tetragonal Pb2SnTiO6 in P4/mmm, #123 was studied in PBEsol, where its unit cell volume equals 128.1 Å³, its number of atoms in the cell equals 10 and its volume per atom equals 12.81 Å³. Within r2SCAN, cubic MnCu3 in Pm-3m, #221 is found to have a unit cell volume (Z = 1) of 49.56 Å³ and a volume per atom of 12.39 Å³. Y2C electride in R-3m was studied in r2SCAN+D4, where its unit cell volume (hexagonal axes) equals 206.9 Å³ and its number of formula units Z equals 3. orthorhombic Pt2ZnP in Pmn21, #31 was studied in r2SCAN, where its unit cell volume equals 121.7 Å³ and its number of formula units Z equals 2. monoclinic AgICl8 in C2/c, #15 was studied in PBE, where its unit cell volume (Z = 4) equals 1512 Å³ and its volume per atom equals 37.79 Å³. hexagonal Ni2AgSn in P63/mmc, #194 was studied in BEEF-vdW, where its unit cell volume equals 128.3 Å³ and its number of formula units Z equals 2. hexagonal Ti4C2SSe in P-6m2, #187 was studied in PBEsol, where its unit cell volume equals 100.4 Å³ and its number of formula units Z equals 1. hexagonal Sc3RuCo2Ga3 in P-62m, #189 was studied in SevenNet-l3i5 (machine-learned potential), where its unit cell volume (Z = 1) equals 141.8 Å³. Within r2SCAN, hexagonal LaIr3Ge2 in P6/mmm, #191 is found to have a unit cell volume of 106.3 Å³ and a number of atoms in the cell of 6. rhombohedral TlVO3 (thallium metavanadate) in R-3, #148 was studied in r2SCAN+rVV10, where its unit cell volume (hexagonal axes, Z = 6) equals 468.3 Å³. Si4O5(BO3)2 in P1 was studied in r2SCAN+rVV10, where its unit cell volume (34 atoms) equals 434.2 Å³. Within CHGNet 0.3.0 (machine-learned potential), monoclinic H8Co3P2O12 in P21/c, #14 is found to have a unit cell volume (Z = 2) of 447.8 Å³. triclinic C24H24N6O8S2Zn in P-1, #2 was studied in r2SCAN+rVV10, where its unit cell volume equals 583.7 Å³ and its number of atoms in the cell equals 65. rhombohedral Na9CoGe6O18 in R3c, #161 was studied in r2SCAN+rVV10, where its unit cell volume (hexagonal axes) equals 2442 Å³ and its number of formula units Z equals 6. hexagonal VNbN2 in P-6m2, #187 was studied in AM05, where its unit cell volume equals 38.30 Å³, its number of atoms in the cell equals 4 and its volume per atom equals 9.575 Å³. Within PBE+D3(BJ), orthorhombic SnSiO4 in Cmmm, #65 is found to have a unit cell volume of 121.8 Å³, a number of formula units Z of 2 and a volume per atom of 10.15 Å³.